First-principles data

Crystal	Symmetry	Method	Result
Ba2TcS4	I4/mmm	DFT (PBEsol)	cell volume 329.1 Å³; number of atoms in the cell 14
CoS$_2$Ti	P$\bar{3}$1m, No. 162	PET-OMat-S (machine-learned potential)	volume of the conventional unit cell (Z = 3) 177.1 Å³
S$_2$Si	P4$_2$/nmc, No. 137	DFT-LDA	unit-cell volume (Z = 2) 118.8 Å³; volume per atom 19.80 Å³
AgPd$_2$Sr$_3$	Pnma, No. 62	DFT (r2SCAN)	volume of the unit cell (Z = 4) 697.7 Å³
ILi$_4$N	P4/nmm, No. 129	optB88-vdW	unit cell volume 262.1 Å³; number of formula units Z 2; volume per atom 21.84 Å³
CuLa$_2$Sb$_4$	P$\bar{4}$m2, No. 115	DFT (r2SCAN)	cell volume (7 atoms) 196.1 Å³; volume per atom 28.02 Å³
C$_2$NbTa	Pmm2, No. 25	PET-OMat-S (machine-learned potential)	unit-cell volume 93.45 Å³; number of atoms in the cell 8
B2 MnZn	Pm-3m	DFT (r2SCAN)	cell volume V 28.18 Å³; number of atoms in the cell 2; volume per atom 14.09 Å³
CdO$_3$Sn	R3c, No. 161	DFT-LDA	volume of the conventional unit cell (hexagonal axes) 368.6 Å³; number of atoms in the cell 30
Ag$_2$Sn	C2/c, No. 15	SOGGA11	cell volume V 254.6 Å³; number of formula units Z 4; volume per atom 21.21 Å³
O$_3$TaTl	Pm$\bar{3}$m, No. 221	r2SCAN+rVV10	volume of the conventional unit cell (5 atoms) 65.60 Å³
Pb$_4$S$_3$SnTe$_2$	I4mm, No. 107	DFT (PBE)	unit-cell volume 618.8 Å³; number of formula units Z 2; volume per atom 30.94 Å³